Simulation summary

Q: What does r²SCAN give for Ca28Al11 (Imm2)?
A: The average Bader volume of Ca is 18.8 Å³ and the average Bader volume of Al is 67.3 Å³.

Q: What does r²SCAN give for Pd5Zn3 (Cmmm)?
A: The elastic stiffness C11 is 180 GPa, the elastic stiffness C12 is 153 GPa, the elastic stiffness C13 is 154 GPa, the elastic stiffness C22 is 223 GPa, the elastic stiffness C23 is 109 GPa and the elastic stiffness C33 is 233 GPa.

Q: What does r²SCAN+U give for Rb2AgCoO4 (Amm2)?
A: The 4p-projected electron count per Rb site in the occupied bands is 6.0, the occupied Rb 4p band center relative to the valence band maximum is -9.51 eV, the 4d-projected electron count per Ag site in the occupied bands is 9.0, the occupied Ag 4d band center relative to the valence band maximum is -4.14 eV, the 3d-projected electron count per Co site in the occupied bands is 7.0 and the occupied Co 3d band center relative to the valence band maximum is -3.04 eV.

Q: What does r²SCAN give for SmAu2Si2 (I4/mmm)?
A: The reflectance dip wavelength is 630 nm and the reflectance R(λ_dip) is 49 %.

Task: estimate the HSE06 with spin–orbit coupling result for electron transport in GeSeS (P2_1/c).
Answer: peak τ-scaled power factor σS²/τ at room temperature 6.8 ×10¹⁰ W/(m K² s), peak τ-scaled power factor σS²/τ at 600 K 19 ×10¹⁰ W/(m K² s) and peak τ-scaled power factor σS²/τ at 900 K 31 ×10¹⁰ W/(m K² s)

Task: estimate the r²SCAN result for Cu2AgGa (Pmmn).
Answer: EFG tensor eigenvalue V_zz for Ga 3.27 ×10²¹ V/m², (V_xx − V_yy)/V_zz at the Ga site 0.79, magnitude of e²qQ/h at the Ga site 13.5 MHz and maximum gallium nuclear quadrupole resonance (NQR) frequency 7.44 MHz

Q: What does r²SCAN+rVV10 give for PbHg6Al8Te20 (C2)?
A: The volume per atom is 33.5 Å^3/atom.

Task: estimate the r²SCAN+U result for olivine-type CaMnGeO4 (300 K).
Answer: phonon frequency below which 50% of the heat is carried 55 cm^-1 and phonon frequency below which 90% of the heat is carried 143 cm^-1

Task: estimate the r²SCAN result for NiRh2 (Immm).
Answer: total magnetic moment per atom 0.56 μ_B/atom

Q: What does HISS+SOC give for Sc2BiSbO8 (Immm)?
A: The CBM effective mass is 0.37 mₑ.

Task: estimate the HSE06 with spin–orbit coupling result for mobile holes (h⁺) in PbTi(PO4)2 (C2/c).
Answer: 300 K Seebeck coefficient when doped to 1e+18 carriers per cubic centimeter 743 uV/K, 300 K Seebeck coefficient when doped to 1e+19 carriers per cubic centimeter 545 uV/K, 300 K Seebeck coefficient when doped to 1e+20 carriers per cubic centimeter 346 uV/K and 300 K Seebeck coefficient when doped to 1e+21 carriers per cubic centimeter 148 uV/K

Q: What does r²SCAN+rVV10 give for trigonal platinum disulfide (0001) on top of rhombohedral KPrTe2(0001)?
A: The interface separation energy is 0.30 J/m², the minimum atom–atom distance between film and substrate is 3.16 Å and the dipole potential step across the interface is 2.55 eV.

Task: estimate the r²SCAN result for Sc3AuN (Imma).
Answer: optical absorption per unit volume of a small spherical particle in water between 400 and 700 nm 16 μm²/μm³ and optical absorption per unit volume of a small spherical particle in water between 700 and 1350 nm 7.5 μm²/μm³

Task: estimate the r²SCAN result for the BaIn4(101) surface (I4/mmm) (top layer a half-occupied layer of Ba, then In).
Answer: work function φ 3.00 eV

Q: What does r²SCAN give for HfPd2Pt (I4/mmm)?
A: The imaginary part of the interband dielectric function at 0.5 eV is 27, the imaginary part of the interband dielectric function at 0.75 eV is 20, the imaginary part of the interband dielectric function at 1 eV is 18, the imaginary part of the interband dielectric function at 1.25 eV is 17, the imaginary part of the interband dielectric function at 1.5 eV is 14 and the imaginary part of the interband dielectric function at 2 eV is 15.

Q: What does r²SCAN+rVV10 give for Bi2ZnF12 (P-1)?
A: The elastic stiffness C24 is 2.1 GPa, the elastic stiffness C25 is -1.9 GPa, the elastic stiffness C26 is -1.0 GPa, the elastic stiffness C34 is 1.0 GPa, the elastic stiffness C35 is 1.8 GPa and the elastic stiffness C36 is -1.7 GPa.

Task: estimate the r²SCAN+rVV10 result for PbY5Te4 (I4/m).
Answer: elongation ratio of the Wulff shape 1, Wulff shape flatness 1.001, weighted surface energy of the Wulff shape 0.62 J/m², nanoparticle formation energy (size 5 nm) -1.276 eV atom⁻¹ and sphericity of the equilibrium crystal shape 0.82

Task: estimate the r²SCAN+rVV10 shifted to the HSE06 gap result for K2MgHfSe4 (P2/m).
Answer: n_b(589 nm) 2.50, n (λ = 589 nm, E at 29° to c) 2.46 and RI at 589 nm (vibration direction 12° from a) 2.73

Q: What does r²SCAN give for MgZr5 (Cm)?
A: The D(E_F) is 0.97 per eV per atom.

Q: What does r²SCAN with spin–orbit coupling give for CuGaTe2 (P3m1) (remark: The undoped crystal's own electrons and holes change the coefficient by 10 μV/K or more up to 10²⁰ per cm³ at 300 K, up to 10²¹ at 600 K and up to 10²¹ at 900 K, and the second set's often at heavier doping and lower temperature too. Those values, of which some even have their sign reversed, hang on the overlap, and on giving electrons and holes the same relaxation time. r2SCAN can close a real gap)?
A: The intrinsic Seebeck coefficient at room temperature is -43 uV/K, the intrinsic Seebeck coefficient at 600 K is -72 uV/K and the intrinsic Seebeck coefficient at 900 K is -80 uV/K.

Task: estimate the r²SCAN result for VCoGe (Pnma).
Answer: Pugh's ductility index (B/G) 1.67, v_l 6.13 km s⁻¹, transverse wave speed c_T 3.54 km s⁻¹, mean sound speed 3.93 km s⁻¹, characteristic Debye temperature Θ 497 K and minimum phonon thermal conductivity 1.3 W/mK

Q: What does HSE06 give for Tl2PbI2Cl2 (I4/mmm)?
A: The calculated band gap E_g is 2.98 eV.

Q: What does rVV10 give for a freestanding sheet of BaBi2F12 (P-1) (1-layer)?
A: The cleavage energy E_cl is 0.30 J/m².

Task: estimate the PBEsol result for Ir2Pt3 (R-3m).
Answer: calculated band gap E_g 0.00 eV